Simulation summary

## tetragonal NbPt2Cu (space group No. 139)
r²SCAN results
interband imaginary permittivity ε″ at 0.5 eV: 47
interband imaginary permittivity ε″ at 0.75 eV: 38
interband imaginary permittivity ε″ at 1 eV: 34
interband imaginary permittivity ε″ at 1.25 eV: 31
interband imaginary permittivity ε″ at 1.5 eV: 24
interband imaginary permittivity ε″ at 2 eV: 21

## anti-Ruddlesden-Popper Sr4Sb2O
HSE results
formation enthalpy: -1.70 eV per atom